First-principles data

kesterite Ag2ZnSnTe4, point defect Al_Sn | hybrid DFT (HSE06) | acceptor ionization energy (0/-1): 0.04 eV | (0/-1) charge transition level below the CBM: 0.84 eV
Ba1 Ga4 O7 (space group Pmn21, #31), point defect O_i | r2SCAN with HSE06 band edges (remark: further charges may be stable) | (+1/0) charge transition level above the VBM: 1.70 eV | donor ionization energy (+1/0): 2.88 eV | (0/-2) charge transition level above the VBM: 2.46 eV | (0/-2) charge transition level below the CBM: 2.12 eV
Ag10O13Si4 (space group P-1, #2), Ag-site Sm, lattice site 2i, frac. coords [0.21, 0.17, 0.56] | hybrid DFT (HSE06) (remark: further charges may be stable; 4f levels left out) | (+2/+1) charge transition level above the VBM: 1.42 eV | (+2/+1) charge transition level below the CBM: 0.21 eV | (+1/0) charge transition level above the VBM: 1.58 eV | donor ionization energy (+1/0): 0.05 eV
YSc3Se6 (space group P21/m), Mg on Y's site | r2SCAN with HSE06 band edges | acceptor ionization energy (0/-1): 0.03 eV | (0/-1) charge transition level below the CBM: 1.14 eV
NaPr(SeO4)2 (space group P-1), Mg on Pr's site | r2SCAN with HSE06 band edges (remark: 4f levels left out) | (+1/-1) charge transition level above the VBM: 0.89 eV | (+1/-1) charge transition level below the CBM: 4.89 eV
orthorhombic SrSnO3 (space group Pnma), interstitial Sr | r2SCAN with HSE06 band edges (remark: further charges may be stable) | (+2/+1) charge transition level above the VBM: 3.46 eV | (+2/+1) charge transition level below the CBM: 0.08 eV | (+1/0) charge transition level above the VBM: 3.51 eV | donor ionization energy (+1/0): 0.02 eV
chalcopyrite CdSiAs2, point defect Li_Cd | DD-RSH-CAM | acceptor ionization energy (0/-1): 0.02 eV | (0/-1) charge transition level below the CBM: 1.49 eV
ferroelectric orthorhombic HfO2, point defect F_i | r2SCAN with HSE06 band edges | (+1/-1) charge transition level above the VBM: 1.58 eV | (+1/-1) charge transition level below the CBM: 4.51 eV
Al1 Cu2 In1 S4 (space group I-42m, #121), point defect F_S | hybrid DFT (HSE06) | (+1/0) charge transition level above the VBM: 1.19 eV | donor ionization energy (+1/0): 0.57 eV | acceptor ionization energy (0/-1): 1.20 eV | (0/-1) charge transition level below the CBM: 0.56 eV
4H-SiC, V_Si–Ti_Si complex | hybrid DFT (HSE06) (remark: Ti_Si–v_Si(-4) may not be converged; Ti_Si–v_Si can rearrange into a lower defect) | (-3/-4) charge transition level above the VBM: 3.03 eV | (-3/-4) charge transition level below the CBM: 0.11 eV
Mo1 O6 Sr2 Zn1 (space group I4/m, #87), point defect Li_Sr | r2SCAN with HSE06 band edges (remark: further charges may be stable) | (+1/-1) charge transition level above the VBM: 0.96 eV | (+1/-1) charge transition level below the CBM: 2.68 eV
C7H14N2O4 (space group P-1), F on O's site, site 2i at 0.37 0.53 0.31 | hybrid DFT (HSE06) | (+1/-1) charge transition level above the VBM: 4.13 eV | (+1/-1) charge transition level below the CBM: 1.85 eV
Al2 C1 S1 (space group I-42d, #122), point defect V_S | r2SCAN with HSE06 band edges (remark: further charges may be stable) | (+2/+1) charge transition level above the VBM: 1.41 eV | (+2/+1) charge transition level below the CBM: 1.12 eV | (+1/0) charge transition level above the VBM: 1.66 eV | donor ionization energy (+1/0): 0.86 eV
Bi1 O3 Y1 (space group Pnma, #62), point defect Bi_Y | r2SCAN with HSE06 band edges (remark: further charges may be stable) | (+2/0) charge transition level above the VBM: 0.65 eV | (+2/0) charge transition level below the CBM: 3.29 eV
In1 O4 V1 (space group Cmcm, #63), point defect Ni_In | hybrid DFT (HSE06) | (+1/0) charge transition level above the VBM: 0.68 eV | donor ionization energy (+1/0): 4.03 eV | acceptor ionization energy (0/-1): 1.32 eV | (0/-1) charge transition level below the CBM: 3.40 eV
Li7 O6 Ta1 (space group R3, #146), point defect O_i | r2SCAN with HSE06 band edges | (-1/-2) charge transition level above the VBM: 3.35 eV | (-1/-2) charge transition level below the CBM: 2.75 eV